First-principles data

compound; symmetry; case; functional; result; expt.
tetragonal TaW4SiB2; I4/mcm; -; DFT (PBE); "density 15.39 g/cm³; cohesive energy 7.69 eV/atom; states at Fermi level 0.51 per eV per atom"; -
rhombohedral SrMgC4; R32; -; DFT (r2SCAN); net magnetic moment 0.00 μB per atom; -
ilmenite-type NaNbO3; R-3; -; MACE-MPA-0+D3(BJ) (machine-learned potential); bulk modulus 76 GPa; NaNbO3 (Pbcm): bulk modulus = 157.5 GPa (298 K)
cubic ZrSe2; Fd-3m; spin polarization neglected; DFT (r2SCAN); "density 5.17 g/cm³; cohesive energy 5.15 eV/atom"; ZrSe2 (P-3m1): density = 5.47 g/cm³, cohesive energy = 5.09 eV per atom (heats of formation)
Li5AlS4; P21/m; -; DFT (PBE); computed band gap 3.65 eV; -
K2MgSc2S5; R3m; -; r2SCAN+rVV10; formation energy -1.95 eV per atom; -
rhombohedral Li3CuO2; R-3m; -; DFT (r2SCAN); formation energy -1.56 eV per atom; -
tetragonal Li2RhP2; P4/mbm; -; DFT (r2SCAN); "density 4.19 g/cm³; energy above competing phases -60 meV/atom; cohesive energy 3.94 eV/atom; states at Fermi level 0.18 per eV per atom"; -